DFT results

Formula & Space group & Functional & Electronic density of states at the Fermi level N(E$_F$) [per eV per atom] \\
\hline
Co5 La1 O15 Sr4 & C2 & r²SCAN+U & 0.13 \\
Ba3 O6 Zr2 & I4/mmm & r²SCAN & 0.10 \\